{"formula": "Y₂NICl₂", "sg": "#12", "xc": "r2SCAN+rVV10", "shear modulus [GPa]": 15, "Young's modulus [GPa]": 37}
{"formula": "La3SnO", "sg": "C2/m", "xc": "r2SCAN+rVV10", "shear modulus [GPa]": 24.0, "Young's modulus [GPa]": 61.7, "Poisson ratio": 0.28, "density [g/cm³]": 6.62, "hydrostatic bulk modulus [GPa]": 42.2, "universal anisotropy index": 3.6}
{"formula": "CoPd", "sg": "#164", "xc": "r²SCAN", "shear modulus [GPa]": 74, "Young's modulus [GPa]": 196}
{"formula": "Y₆AgIn₅", "sg": "#65", "xc": "r²SCAN", "shear modulus [GPa]": 27.4, "Young's modulus [GPa]": 72.0, "Poisson ratio": 0.31, "density [g/cm³]": 6.43, "hydrostatic bulk modulus [GPa]": 64.1, "universal anisotropy index": 3.3}
{"formula": "AlAsO₄", "sg": "#82", "xc": "r²SCAN", "shear modulus [GPa]": 19, "Young's modulus [GPa]": 45}
{"formula": "La₂Ni₃AuGa₄", "sg": "#115", "xc": "r²SCAN", "shear modulus [GPa]": 21.1, "Young's modulus [GPa]": 59.5, "Poisson ratio": 0.41, "density [g/cm³]": 8.48, "hydrostatic bulk modulus [GPa]": 105, "universal anisotropy index": 6.0}
{"formula": "AgIrS2", "sg": "P21/m", "xc": "r²SCAN", "shear modulus [GPa]": 29.1, "Young's modulus [GPa]": 80.3, "Poisson ratio": 0.38, "density [g/cm³]": 7.71, "hydrostatic bulk modulus [GPa]": 106, "universal anisotropy index": 4.8}
{"formula": "La₆AsP₂S₃", "sg": "#12", "xc": "r2SCAN+rVV10", "shear modulus [GPa]": 46.6, "Young's modulus [GPa]": 117, "Poisson ratio": 0.26, "density [g/cm³]": 5.51, "hydrostatic bulk modulus [GPa]": 80.9, "universal anisotropy index": 1.2}
{"formula": "thiourea (CH4N2S)", "sg": "Pnma", "xc": "r2SCAN+rVV10", "shear modulus [GPa]": 5, "Young's modulus [GPa]": 14}
{"formula": "RuPd₂Pt₂", "sg": "#166", "xc": "r²SCAN", "shear modulus [GPa]": 76.0, "Young's modulus [GPa]": 206, "Poisson ratio": 0.36, "density [g/cm³]": 15.8, "hydrostatic bulk modulus [GPa]": 241, "universal anisotropy index": 0.61}
{"formula": "La6GeP2Te3", "sg": "C2/m", "xc": "r2SCAN+rVV10", "shear modulus [GPa]": 37.1, "Young's modulus [GPa]": 93.6, "Poisson ratio": 0.26, "density [g/cm³]": 6.00, "hydrostatic bulk modulus [GPa]": 65.5, "universal anisotropy index": 1.5}
{"formula": "RuSeS", "sg": "Pmn21", "xc": "r²SCAN", "shear modulus [GPa]": 101, "Young's modulus [GPa]": 250, "Poisson ratio": 0.23, "density [g/cm³]": 6.96, "hydrostatic bulk modulus [GPa]": 154, "universal anisotropy index": 0.49}